Formula  Space group  Theory  Remark  Magnetic moment [μB/formula unit]
In$_3$Ti$_8$O$_{17}$  C2/m  r²SCAN  the magnetic order is undecided  1.00
W$_4$Mn$_3$Cr$_5$Ge$_2$Si$_2$  Fmm2  GGA-PBEsol  another spin order may be lower  2.44
KLiO  Pnma  HSE06  -  0.00
Ca$_2$MgCdAs$_2$Te  R3m  r2SCAN+rVV10  -  0.00